{"formula": "Pd5Zn4Al", "sg": "P4/mmm", "xc": "PBEsol", "N(E) within ~0.2 eV of E_F [states/eV per atom]": 0.305, "C11 [GPa]": 165.6, "C12 [GPa]": 189.5, "C13 [GPa]": 144.7, "C33 [GPa]": 219.2, "C44 [GPa]": 81.60}
{"formula": "Y2Zr2Rh3", "sg": "R-3m, rhombohedral", "case": "+1% (0001) biaxial strain", "xc": "r²SCAN", "N(E) within ~0.2 eV of E_F [states/eV per atom]": 0.527, "strain energy [meV/atom]": 1.618, "average of the two in-plane principal stresses (tension taken as positive) [GPa]": 1.355}